Computed values

[DFT (r2SCAN)] triclinic BiBrCl5Li2Rb (P1): mean electronic dielectric constant ε_∞ = 2.790, direction-averaged n(0) = 1.670